{"compound": "CuAgSb", "space_group": "P4/nmm, no. 129", "method": "PET-MAD-S 1.6 (machine-learned potential)", "average volume per atom [A^3/atom]": 18.8}
{"compound": "melt-quenched amorphous Zr0.1667Ti0.1667O0.6667", "method": "r2SCAN+rVV10", "remark": "a learned potential made the glass; this method failed its lab check; its conductivities tend to be low", "100 K thermal conductivity by the Allen-Feldman (AF) method [W m⁻¹ K⁻¹]": 0.505, "150 K thermal conductivity by the Allen-Feldman (AF) method [W m⁻¹ K⁻¹]": 0.734, "200 K thermal conductivity by the Allen-Feldman (AF) method [W m⁻¹ K⁻¹]": 0.901, "250 K thermal conductivity by the Allen-Feldman (AF) method [W m⁻¹ K⁻¹]": 1.02, "400 K thermal conductivity by the Allen-Feldman (AF) method [W m⁻¹ K⁻¹]": 1.21, "500 K thermal conductivity by the Allen-Feldman (AF) method [W m⁻¹ K⁻¹]": 1.27}